Task: estimate the r²SCAN result for Sc₈Fe₂Pd [C2/m, #12].
Answer: bare plasma frequency ω_pl 1.33 eV, v_F,rms 1.47 ×10⁵ m/s, electrical resistivity times electron MFP 43.8 ×10⁻¹⁶ Ω m², minimum plasma frequency 1.26 eV, max. plasma freq. 1.42 eV and figure of merit ρλ along the optimal transport axis 39.2 ×10⁻¹⁶ Ω m²